CuCrTiSe₄ in Imma, No. 74; r2SCAN meta-GGA; calculated E_gap 0.0 eV
SrS₃ in Aea2, No. 41, +1.2% biaxial strain in the (001) plane; B3LYP; calculated E_gap 2.6 eV
Sc₂C in P3̄m1, No. 164, at 16 GPa; DFT-LDA; calculated E_gap 0.0 eV
LaTaO₄ in Pbca, No. 61; r²SCANh; calculated E_gap 4.1 eV
Y₂ScInN₄ in Pmm2, No. 25; HSEsol; calculated E_gap 1.5 eV
Cs2LiAmAt6 in Fm-3m; r²SCAN+rVV10; calculated E_gap 0.1 eV
Sc5SeTe4 in R-3m; r2SCAN meta-GGA; calculated E_gap 0.0 eV
C₅H₅NOS in Pna2₁, No. 33; HSE06 hybrid DFT; calculated E_gap 4.0 eV
CdInAsS in R3m; GW (G0W0@r²SCAN); calculated E_gap 1.0 eV
RhPt₅Al₄ in P4/mmm, No. 123; HISS; calculated E_gap 0.0 eV
BeHg3Te4 in Amm2; DFT-LDA; calculated E_gap 0.0 eV
C₁₂H₁₇NO₄ in P1̄, No. 2; HSE06 hybrid DFT; calculated E_gap 3.3 eV
BaZn2Sb2 in Pnma; HSE06 hybrid DFT; calculated E_gap 0.2 eV
CuAu₃Ga₂ in Pmmn, No. 59; r2SCAN meta-GGA; calculated E_gap 0.0 eV
Bi₆Mo₂O₁₅ in P1, No. 1; HSE06 hybrid DFT; calculated E_gap 3.4 eV
ScCoPdSn in F-43m; HSE06 hybrid DFT; calculated E_gap 0.0 eV